Calculated properties

With r²SCAN, we obtain for YRh2Ge2 (I4/mmm) a superconducting gap of 0.065 meV, a London penetration depth of 57 nm, a coherence length of 1000 nm, a Sommerfeld coefficient with phonon enhancement of 9.4 mJ/(K² mol of formula units), a states of both spins at Fermi level of 0.56 per eV per atom and a plasma energy of 4.1 eV. Calculations on TaO (Pm-3m) with PBEsol with spin–orbit coupling yield a superconducting gap of 0.20 meV, a gap spread of 56 %, a London penetration depth of 45 nm, a coherence length of 450 nm, a Sommerfeld coefficient with phonon enhancement of 2.2 mJ/(K² mol of formula units) and a states of both spins at Fermi level of 0.31 per eV per atom. With r²SCAN, we obtain for MoSi2-type Ti2Zn (I4/mmm) a superconducting gap of 0.46 meV, a gap spread of 63 %, a London penetration depth of 65 nm, a coherence length of 89 nm, a Sommerfeld coefficient with phonon enhancement of 11 mJ/(K² mol of formula units) and a states of both spins at Fermi level of 0.92 per eV per atom. Calculations on PdGa5 (I4/mcm) with r²SCAN yield a superconducting gap of 0.12 meV, a London penetration depth of 47 nm, a coherence length of 1100 nm, a Sommerfeld coefficient with phonon enhancement of 4.2 mJ/(K² mol of formula units), a states of both spins at Fermi level of 0.20 per eV per atom and a plasma energy of 5.1 eV. Calculations on La2Rh2Au (Cmmm) with PBEsol with spin–orbit coupling yield a superconducting gap of 0.50 meV, a gap spread of 92 %, a London penetration depth of 78 nm, a coherence length of 85 nm, a Sommerfeld coefficient with phonon enhancement of 15 mJ/(K² mol of formula units) and a states of both spins at Fermi level of 0.73 per eV per atom.